First-principles data

BiHfIrO6 in P-31c | DFT-r2SCAN | mean field temperature: 264 K | Curie Weiss temperature: 264 K | magnon bandwidth: 99 meV